{"compound": "NbGe2", "space_group": "I4/mmm", "method": "PBE", "unit cell volume [Å³]": 98.99, "number of formula units Z": 2}
{"compound": "Fe3Al2B", "space_group": "P4332", "method": "PBE", "unit cell volume [Å³]": 266.9, "number of formula units Z": 4}
{"compound": "Ti2As2TeSe", "space_group": "Imm2, No. 44", "method": "r²SCAN+SOC", "unit cell volume (12 atoms) [Å³]": 230.6, "volume per atom [Å³]": 19.21}
{"compound": "Y2FeAlO6", "space_group": "Fm-3m, No. 225", "method": "PET-OMat-S (machine-learned potential)", "unit cell volume (40 atoms) [Å³]": 419.7}
{"compound": "YPt5Al2", "space_group": "I4/mmm, No. 139", "method": "PBEsol", "unit cell volume [Å³]": 248.4, "number of formula units Z": 2}
{"compound": "GeSiP2", "space_group": "P3m1", "method": "LDA", "unit cell volume [Å³]": 90.19, "number of formula units Z": 1}
{"compound": "Pb3SeTe2", "space_group": "Immm, No. 71", "method": "SevenNet-l3i5 (machine-learned potential)", "unit cell volume [Å³]": 403.2, "number of atoms in the cell": 12}
{"compound": "ScZrV2Sb2", "space_group": "I4mm, No. 107", "method": "r²SCAN+SOC", "unit cell volume (12 atoms) [Å³]": 233.1}
{"compound": "BaMgMoO5", "space_group": "P21/c, No. 14", "method": "r²SCAN", "unit cell volume [Å³]": 473.9, "number of formula units Z": 4}
{"compound": "Y2NbRu3", "space_group": "Cmmm, No. 65", "method": "r²SCAN", "unit cell volume (Z = 4) [Å³]": 437.8, "volume per atom [Å³]": 18.24}
{"compound": "EuB6", "space_group": "Pm-3m, No. 221", "method": "r²SCAN0", "unit cell volume [Å³]": 72.31, "number of formula units Z": 1}
{"compound": "K2BaW2O8", "space_group": "R-3m, No. 166", "method": "PBEsol", "unit cell volume (hexagonal axes, Z = 3) [Å³]": 668.0}